First-principles data

PbZrO4 (P2/c), temperature: 300, grain: 20
functional: r2SCAN
c-axis lattice thermal conductivity at 300 K from the Boltzmann transport equation with r2SCAN: 10.37 W/(m·K)

CuAu-ordered InAlAs2 (P-4m2), temperature: 300
functional: r2SCAN+rVV10
c-axis lattice thermal conductivity at 300 K from the Boltzmann transport equation with r2SCAN: 20.08 W/(m·K)

Cu₂CdGeTeS₃ (C2, #5), temperature: 300
functional: r2SCAN
c-axis lattice thermal conductivity at 300 K from the Boltzmann transport equation with r2SCAN: 2.63 W/(m·K)

TaBO4 (I41/amd), temperature: 300
functional: r2SCAN
c-axis lattice thermal conductivity at 300 K from the Boltzmann transport equation with r2SCAN: 51.86 W/(m·K)
ratio of lattice thermal conductivity to coefficient of linear thermal expansion at 300 K (r2SCAN): 15.00 MW/m

BaGa₂Se₄ (P1, #1), temperature: 300
functional: r2SCAN
c-axis lattice thermal conductivity at 300 K from the Boltzmann transport equation with r2SCAN: 0.93 W/(m·K)

ZnRh₂O₄ (zinc rhodium oxide) (Fd-3m, #227), temperature: 300
functional: r2SCAN
c-axis lattice thermal conductivity at 300 K from the Boltzmann transport equation with r2SCAN: 52.62 W/(m·K)
ratio of lattice thermal conductivity to coefficient of linear thermal expansion at 300 K (r2SCAN): 10.22 MW/m